Calculated properties

* SiB3 (Imma), silicon-site aluminum: r2SCAN, against HSE06's band edges depth ΔE of the deepest defect level from the closer of Ec and Ev 1.02 eV, dopant acceptor ionization energy EA − EV 1.16 eV
* BaSr2O3 (P-3m1), oxygen vacancy: r2SCAN, against HSE06's band edges depth ΔE of the deepest defect level from the closer of Ec and Ev 1.64 eV
* In3GaO6 (Ia-3), copper interstitial: r2SCAN, against HSE06's band edges depth ΔE of the deepest defect level from the closer of Ec and Ev 1.30 eV
* W2NCl9 (P2_1/c), selenium interstitial: r2SCAN+rVV10, against HSE06's band edges depth ΔE of the deepest defect level from the closer of Ec and Ev 1.00 eV